Simulation summary

crystal  symmetry  functional  remark  driving force (−ΔE) for reaction with solid copper [eV per Cu atom]
Co₃Si₅Sb  No. 164  r2SCAN  the crystal is unstable  0.14